First-principles data

PBEsol gives monazite EuPO4 a spin magnetic moment of Eu of 6.04 μB.